Calculated properties

Within r²SCAN, tetragonal CaPd9In2 in #123 is found to have an interband ε2 (3 eV) of 9.5 and an interband ε2 (5 eV) of 5.3.

monoclinic Ag8InGa2 in #12 was studied in r²SCAN, where its interband ε2 (3 eV) equals 7.1 and its interband ε2 (5 eV) equals 3.5.

cubic Sc4Ru7Si6 in #229 was studied in r²SCAN, where its interband ε2 (0.5 eV) equals 56, its interband ε2 (0.75 eV) equals 37, its interband ε2 (1 eV) equals 40, its interband ε2 (1.25 eV) equals 28, its interband ε2 (1.5 eV) equals 16 and its interband ε2 (2 eV) equals 21.

tetragonal TiW in #139 was studied in r²SCAN, where its interband ε2 (3 eV) equals 17 and its interband ε2 (5 eV) equals 18.

Within r²SCAN, Ti2MnCoPt2Ga2 in P-4m2 is found to have an interband ε2 (0.5 eV) of 27, an interband ε2 (0.75 eV) of 15, an interband ε2 (1 eV) of 23, an interband ε2 (1.25 eV) of 21, an interband ε2 (1.5 eV) of 23 and an interband ε2 (2 eV) of 19.

Within r²SCAN, monoclinic Ti2RhGe2 in #12 is found to have an interband ε2 (0.5 eV) of 50, an interband ε2 (0.75 eV) of 35, an interband ε2 (1 eV) of 35, an interband ε2 (1.25 eV) of 31, an interband ε2 (1.5 eV) of 27 and an interband ε2 (2 eV) of 21.

Within r²SCAN, orthorhombic MgPt4 in #74 is found to have an interband ε2 (0.5 eV) of 86, an interband ε2 (0.75 eV) of 69, an interband ε2 (1 eV) of 61, an interband ε2 (1.25 eV) of 48, an interband ε2 (1.5 eV) of 39 and an interband ε2 (2 eV) of 25.

Within r²SCAN, Mg4Zn in I4/m is found to have an interband ε2 (3 eV) of 2.8 and an interband ε2 (5 eV) of 0.53.

tetragonal VNi2Ru in #123 was studied in r²SCAN, where its interband ε2 (0.5 eV) equals 59, its interband ε2 (0.75 eV) equals 86, its interband ε2 (1 eV) equals 71, its interband ε2 (1.25 eV) equals 68, its interband ε2 (1.5 eV) equals 63 and its interband ε2 (2 eV) equals 46.

Within r²SCAN, ThCu3Al2 in Cmmm is found to have an interband ε2 (3 eV) of 12 and an interband ε2 (5 eV) of 11.

CsCl-type TiFe was studied in r²SCAN, where its interband ε2 (0.5 eV) equals 16, its interband ε2 (0.75 eV) equals 18, its interband ε2 (1 eV) equals 18, its interband ε2 (1.25 eV) equals 17, its interband ε2 (1.5 eV) equals 21 and its interband ε2 (2 eV) equals 39.

orthorhombic La3Pt4Zn4 in #71 was studied in r²SCAN, where its interband ε2 (3 eV) equals 13 and its interband ε2 (5 eV) equals 6.0.

Within r²SCAN, hexagonal La3IrAl3Si2 in #189 is found to have an interband ε2 (0.5 eV) of 6.7, an interband ε2 (0.75 eV) of 11, an interband ε2 (1 eV) of 15, an interband ε2 (1.25 eV) of 18, an interband ε2 (1.5 eV) of 24 and an interband ε2 (2 eV) of 22.

Within r²SCAN, tetragonal Ni8PtSi4B2 in #121 is found to have an interband ε2 (0.5 eV) of 53, an interband ε2 (0.75 eV) of 27, an interband ε2 (1 eV) of 28, an interband ε2 (1.25 eV) of 30, an interband ε2 (1.5 eV) of 25 and an interband ε2 (2 eV) of 22.

Within r²SCAN, orthorhombic RuPtGaAl in #47 is found to have an interband ε2 (0.5 eV) of 15, an interband ε2 (0.75 eV) of 15, an interband ε2 (1 eV) of 20, an interband ε2 (1.25 eV) of 21, an interband ε2 (1.5 eV) of 15 and an interband ε2 (2 eV) of 18.

Within r²SCAN, monoclinic Hf3C2O in #12 is found to have an interband ε2 (3 eV) of 4.6 and an interband ε2 (5 eV) of 7.0.

LaY4S6 in Cmcm was studied in r²SCAN, where its interband ε2 (3 eV) equals 1.2 and its interband ε2 (5 eV) equals 6.3.

Within r²SCAN, Nb3Rh4Pd in Pmma is found to have an interband ε2 (0.5 eV) of 124, an interband ε2 (0.75 eV) of 86, an interband ε2 (1 eV) of 64, an interband ε2 (1.25 eV) of 49, an interband ε2 (1.5 eV) of 37 and an interband ε2 (2 eV) of 32.

Within r²SCAN, orthorhombic Sr2Pd4Si3 in #64 is found to have an interband ε2 (3 eV) of 7.7 and an interband ε2 (5 eV) of 6.4.

LaAg2 in Imma was studied in r²SCAN, where its interband ε2 (3 eV) equals 6.5 and its interband ε2 (5 eV) equals 5.8.

tetragonal HoZrSb in #139 was studied in r²SCAN+rVV10, where its interband ε2 (3 eV) equals 12 and its interband ε2 (5 eV) equals 10.

trigonal Ta3MnGa2C2 in #156 was studied in r²SCAN, where its interband ε2 (0.5 eV) equals 42, its interband ε2 (0.75 eV) equals 36, its interband ε2 (1 eV) equals 32, its interband ε2 (1.25 eV) equals 27, its interband ε2 (1.5 eV) equals 23 and its interband ε2 (2 eV) equals 20.

Within r²SCAN, orthorhombic BaMgAl in #62 is found to have an interband ε2 (3 eV) of 10 and an interband ε2 (5 eV) of 3.2.

Within r²SCAN, orthorhombic Zr6MoRu5 in #65 is found to have an interband ε2 (3 eV) of 24 and an interband ε2 (5 eV) of 14.